## copper cadmium oxide (Cu<sub>2</sub>CdO<sub>4</sub>) (I4<sub>1</sub>/a)
r²SCAN results
maximum polar-mode LO frequency ω<sub>LO</sub>: 694 cm-1

## sodium titanium chloride (Na<sub>5</sub>TiCl<sub>8</sub>) (Cmmm)
r2SCAN+U+rVV10 results
mean atoms-in-molecules (AIM) basin volume for Na: 9.0 Å^3
mean atoms-in-molecules (AIM) basin volume for Ti: 9.5 Å^3
mean atoms-in-molecules (AIM) basin volume for Cl: 34.1 Å^3

## monoclinic Mo<sub>2</sub>ZrO<sub>8</sub> (C2/c)
HSEsol results
ΔH<sub>f</sub>: -2.4 eV per atom

## CdBiO<sub>2</sub>Cl (P2<sub>1</sub>/m), for T = 300 K
r2SCAN+rVV10 results
median speed of heat-carrying phonons along the highest-κ direction: 1.7 km/s
median lifetime of phonons carrying heat along the best-conducting direction: 6.2 ps

## N<sub>4</sub>H<sub>16</sub>Rb<sub>4</sub>NaCd<sub>6</sub>InF<sub>24</sub> (P-1)
r2SCAN+rVV10 results
rigidity modulus: 23 GPa
modulus of elasticity in tension: 61 GPa

## calcium cadmium zinc oxide (Ca<sub>3</sub>Cd<sub>4</sub>ZnO<sub>8</sub>) (C2/m)
r2SCAN + SOC results
spin-orbit-induced spin splitting in the valence band: 0.00 meV
spin-splitting parameter α of the valence band: 0.00 eV Å
magnitude of the conduction-band spin splitting: 0.00 meV
spin-splitting coefficient α<sub>CB</sub>: 0.00 eV Å

## potassium zinc aluminum sulfide (KZnAlS<sub>3</sub>) (Cc)
r²SCAN results
maximum electromechanical coupling coefficient k_t²: 1.1 %
maximum longitudinal piezoelectric strain coefficient: 7.9 pC/N
highest longitudinal piezoelectric stress constant: 0.24 C m⁻²
largest thin-film transverse piezoelectric coefficient e31,f: 0.32 C m⁻²
maximum piezoelectric voltage constant g<sub>33</sub>: 106.1 mV m/N
max. harvester FoM e<sub>31</sub>,f²/ε: 1.4 GPa

## sodium lithium selenide (NaLiSe) (P4/nmm)
PET-OMAD-S (machine-learned potential) results
ΔH<sub>f</sub>: -1.2 eV per atom

## thallium chromium telluride (TlCrTe<sub>2</sub>) (P-3m1)
GGA-PBEsol results
electrical resistivity at 300 K: 150 μΩ·cm

## zirconium niobium nitride (ZrNb<sub>2</sub>N<sub>2</sub>) (R-3m)
G0W0@r2SCAN results
G0W0 quasiparticle lifetime of electrons 2 eV above the Fermi level: 7.0 fs
G0W0 electron inelastic mean free path at 2 eV: 3.3 nm
G0W0 electron inelastic mean free path at 5 eV: 0.7 nm
G0W0 hole lifetime at 2 eV: 8.2 fs
hole IMFP at 2 eV (G0W0): 1.9 nm

## stannite CdCu<sub>2</sub>GeSe<sub>4</sub> (I-42m), Cu vacancy
DD-RSH-CAM results
transition level ε(0/1-) measured from the VBM: 0.05 eV
transition level ε(0/1-) measured down from the CBM: 1.16 eV

## HfCuSiAs (P4/nmm), (101) surface, ending in As over CuSi
r²SCAN results
E<sub>surf</sub>: 1.6 J/m²